DFT results

tetragonal RbLaSi(CN2)4 [I-4] by r2SCAN (remark: without LO-TO splitting) => highest optical phonon frequency at Γ 2192 cm⁻¹
rhombohedral Cd2Sn2ZnSe5 [R3m], at a pressure of 1.5 GPa by LDA => electronic DOS in a window of about ±0.2 eV centered on the Fermi energy 0.102 states/eV per atom
orthorhombic Hf2IrPd [Cmcm], 193Ir nuclear gamma resonance (NGR) spectrum by r2SCAN => Ir isomer shift relative to Ir metal 2.57 mm/s
cubic Sr3InO [Pm-3m], ε_biax = -2% in the (001) plane by SevenNet-l3i5 (machine-learned potential) => lowest ω_opt(Γ) (< 0 if imaginary) 66.60 cm⁻¹
Ba4PuS6 [R-3c] by r2SCAN+rVV10 => electric field gradient Vzz at S 0.72 ×10²¹ V/m², EFG asymmetry parameter η at the S site 0.88, abs(CQ) for S 1.21 MHz, maximum sulfur nuclear quadrupole resonance (NQR) frequency 0.681 MHz
Hf3GeAs2 [Immm] by r2SCAN => interband part of Im ε(ω) at a photon energy of 0.5 eV 16, interband part of Im ε(ω) at a photon energy of 0.75 eV 8.5, interband part of Im ε(ω) at a photon energy of 1 eV 9.1, interband part of Im ε(ω) at a photon energy of 1.25 eV 8.7, interband part of Im ε(ω) at a photon energy of 1.5 eV 8.3, interband part of Im ε(ω) at a photon energy of 2 eV 10
Tl2BaNbBr8 [P2/m] by r2SCAN+rVV10 => electron effective mass at 10° from the normal to the bc plane 1.6 m0, conduction-band effective mass at 10° from the c axis 3.0 m0, me*[010] 5.3 m0
T2-MgAl2C2 by full matrix elements in PBEsol, on HSE06's bands => hole mobility μh (full matrix elements) 64 cm²/(V s)
hexagonal SrHSeBr [P6_3mc] by N12 => lowest ω_opt(Γ) (< 0 if imaginary) 42.66 cm⁻¹, mean clamped-ion dielectric constant 3.400, directionally averaged long-wavelength refractive index 1.844, Δn (ne − no) -0.075
Im-3m Fe(110) on P4/nmm BiOCl(001), fit 2 by r2SCAN+rVV10 with HSE06 band edges (remark: this method failed a lab check: a barrier's change between two metals on one substrate) => n-type Schottky barrier height -0.371 eV, p-type Schottky barrier height 3.73 eV
cubic MgAg(110) grown on hexagonal AgCoO2(10-14) by r2SCAN+rVV10 (remark: this method failed a lab check: work of separation) => ideal work of separation (W_sep) 2.77 J/m²
monoclinic Fe3Ni2Pt4 [C2/m] by r2SCAN+SOC => magnetocrystalline anisotropy K 2.77 MJ/m³, anisotropy field 5.7 T, magnetic hardness parameter κ 1.53, theoretical limit of the magnetic energy product (BH)_max 295 kJ/m³, total spin magnetisation (μ₀M_spin) 1.22 T
tetragonal Cs2MgI2Br2 [I4/mmm] by r2SCAN+rVV10 => ab-plane effective electron mass 0.40 m0, me*[001] 2.4 m0
cubic Ni20AlB14 [Fm-3m], V_B^×, 32f (0.19, 0.19, 0.19), under boron-rich growth conditions by r2SCAN => E_f -0.15 eV
half-Heusler ScPtBi, n-type carriers by HSE06+SOC => maximum power factor divided by relaxation time at 300 K with a Seebeck coefficient magnitude of at least 100 μV/K 1.9 ×10¹⁰ W/(m K² s), maximum power factor divided by relaxation time at 600 K with a Seebeck coefficient magnitude of at least 100 μV/K 8.3 ×10¹⁰ W/(m K² s)
tetragonal MgFeGa [I4mm] by LDA (remark: not the ground state) => electronic DOS in a window of about ±0.2 eV centered on the Fermi energy 0.787 states/eV per atom, mean Fermi velocity ⟨vF⟩ 1.739 10⁵ m/s, spin polarization near EF -54.82 %, largest atomic spin magnetic moment 0.539 μ_B
CsCl-type CsI [Pm-3m] by LAK => longitudinal sound velocity 2.42 km/s, S-wave velocity VS 1.36 km/s, Debye temperature 122 K [observed: longitudinal speed of sound 2.225 km/s (CsCl type, 286 K, Hill average from single-crystal constants, ultrasonic pulse), transverse speed of sound 1.276 km/s (CsCl type, 286 K, Hill average of single-crystal elastic constants, ultrasonic pulse), Debye temperature 101 K (calorimetric, approximate high-temperature limit)]
fcc Al(111)/orthorhombic LaGaO3(110) contact, coincidence cell 3 by r2SCAN+rVV10 with HSE06 band edges (remark: this method failed a lab check: a barrier's change between two metals on one substrate) => n-type Schottky barrier height 1.61 eV, p-type Schottky barrier height 3.90 eV
trigonal RbMnGaF6 [P312] by r2SCAN+U => C11 75.6 GPa, C12 45.1 GPa, C13 21.7 GPa, C33 36.6 GPa, C44 14.2 GPa, C15 -5.7 GPa
tetragonal CoAuP [P4/nmm] by r2SCAN => mean atomic volume 14.0 Å^3/atom
hexagonal Hf2Mn3Ga [P6_3/mmc] by r2SCAN => N(EF) including spin-orbit coupling 0.75 per eV per atom
monoclinic BaMg2Si2O7 [C2/c], uniaxial [100] strain of -1% by r2SCAN+D3(BJ)-ATM+SOC => conduction-band effective mass 0.43 m0
monoclinic Au8Ga2Si [C2/m] by r2SCAN => ε′(633 nm) -20, imaginary part of the relative permittivity at 633 nm 24
trigonal MgZn4O5 [P3m1] by r2SCAN => clamped-ion dielectric permittivity ε(∞) 3.95, ionic dielectric constant ε_ion 4.32, refractive index 1.99, optical birefringence 0.012, optical reflectivity at photon energies below Eg 0.109, high-frequency polarizability α∞ 14.0 Å³ per formula unit